Simulation summary

At the BEEF-vdW level, Si at the C position (SiC) (6-fold site) in Cr3C2 (chrome carbide) (space group Cmcm, No. 63) (substituted fraction x = 1/12) shows a density of states within about 0.4 eV of the Fermi level of 0.850 states/eV per atom.

According to DFT-r2SCAN, Ba7ZrCa4Au4 (space group Imm2, No. 44) (distant pair) has a density of states within about 0.4 eV of the Fermi level of 0.970 states/eV per atom.

According to MS0, a neutral In monovacancy (VIn) (site 1 of 2) in Zr4AuIn3 (space group P4/mmm, No. 123) (supercell of 32 atoms) has a density of states within about 0.4 eV of the Fermi level of 0.704 states/eV per atom.

At the DFT-PBEsol level, the neutral H interstitial (H_i) in Pd3CuO6 (space group R3, No. 146) (supercell of 40 atoms) shows a density of states within about 0.4 eV of the Fermi level of 0.543 states/eV per atom.